When FeIn2TeO8 (space group Cmmm) (at 600 K) is calculated with r2SCAN+U, the lattice thermal conductivity κL in the a direction is 6.4 W m⁻¹ K⁻¹, the b-axis lattice thermal conductivity is 4.0 W m⁻¹ K⁻¹ and the lattice thermal conductivity along [001] is 5.8 W m⁻¹ K⁻¹. We ran r2SCAN on tetragonal CaAu2O4 (space group I41/a, tetragonal) (600 K) and found that its phononic part of the thermal conductivity is 5.4 W m⁻¹ K⁻¹, its isotopically pure κph is 5.4 W m⁻¹ K⁻¹, its lattice thermal conductivity including grain-boundary scattering (100 nm grains) is 3.7 W m⁻¹ K⁻¹, its lattice thermal diffusivity is 1.8 mm²/s, its heat capacity at constant volume (Cv) is 2.97 MJ/(m³ K) and its heat-capacity-weighted anharmonic linewidth-to-frequency ratio in percent is 2.3. When orthorhombic CoPdPt2O6 (space group Cmmm, orthorhombic) (600 K) is calculated with r2SCAN+U, the phononic part of the thermal conductivity is 11 W m⁻¹ K⁻¹, the isotopically pure κph is 12 W m⁻¹ K⁻¹, the lattice thermal conductivity including grain-boundary scattering (100 nm grains) is 7.3 W m⁻¹ K⁻¹, the lattice thermal diffusivity is 3.4 mm²/s, the heat capacity at constant volume (Cv) is 3.40 MJ/(m³ K) and the heat-capacity-weighted anharmonic linewidth-to-frequency ratio in percent is 2.2. When AgAuIn2O4 (space group P-6m2) (at 600 K) is calculated with r2SCAN, the phononic part of the thermal conductivity is 8.8 W m⁻¹ K⁻¹, the isotopically pure κph is 8.8 W m⁻¹ K⁻¹, the lattice thermal conductivity including grain-boundary scattering (100 nm grains) is 5.5 W m⁻¹ K⁻¹, the lattice thermal diffusivity is 3.3 mm²/s, the heat capacity at constant volume (Cv) is 2.66 MJ/(m³ K) and the heat-capacity-weighted anharmonic linewidth-to-frequency ratio in percent is 4.5. We ran r2SCAN+rVV10 on orthorhombic Ba2MnAs2 (space group Ibam, orthorhombic) (300 K) and found that its phononic part of the thermal conductivity is 1.9 W m⁻¹ K⁻¹, its isotopically pure κph is 1.9 W m⁻¹ K⁻¹, its lattice thermal conductivity including grain-boundary scattering (100 nm grains) is 1.4 W m⁻¹ K⁻¹, its lattice thermal diffusivity is 1.4 mm²/s, its heat capacity at constant volume (Cv) is 1.32 MJ/(m³ K) and its heat-capacity-weighted anharmonic linewidth-to-frequency ratio in percent is 2.0. When TaNbO5 (space group Cc) (at 300 K) is calculated with r2SCAN, the phononic part of the thermal conductivity is 2.9 W m⁻¹ K⁻¹, the isotopically pure κph is 2.9 W m⁻¹ K⁻¹, the lattice thermal conductivity including grain-boundary scattering (100 nm grains) is 2.4 W m⁻¹ K⁻¹, the lattice thermal diffusivity is 1.2 mm²/s, the heat capacity at constant volume (Cv) is 2.39 MJ/(m³ K) and the heat-capacity-weighted anharmonic linewidth-to-frequency ratio in percent is 3.6. We ran r2SCAN on monoclinic Y4N2Se2S (space group C2/m, monoclinic) (600 K) and found that its lattice thermal conductivity κL in the a direction is 2.8 W m⁻¹ K⁻¹, its b-axis lattice thermal conductivity is 4.2 W m⁻¹ K⁻¹ and its lattice thermal conductivity along [001] is 2.6 W m⁻¹ K⁻¹. We ran r2SCAN+U on hexagonal Zn2Mn3O8 (space group P63mc, hexagonal) (600 K) and found that its phononic part of the thermal conductivity is 6.4 W m⁻¹ K⁻¹, its isotopically pure κph is 6.4 W m⁻¹ K⁻¹, its lattice thermal conductivity including grain-boundary scattering (100 nm grains) is 4.6 W m⁻¹ K⁻¹, its lattice thermal diffusivity is 1.7 mm²/s, its heat capacity at constant volume (Cv) is 3.71 MJ/(m³ K) and its heat-capacity-weighted anharmonic linewidth-to-frequency ratio in percent is 2.3.